LDA gives tungstenite (WS2) (#194) a volume of the conventional unit cell (6 atoms) of 102.5 Å³. PBEsol gives Ti5NiBSi2 (#38) a cell volume (Z = 2) of 242.6 Å³ and a volume per atom of 13.48 Å³. HSE06 gives MgLa2SiO6 (#148) a volume of the unit cell (hexagonal axes) of 329.2 Å³ and a number of formula units Z of 3. PBEsol gives Na6SnWO8 (#3) a volume of the conventional unit cell of 196.1 Å³ and a number of formula units Z of 1.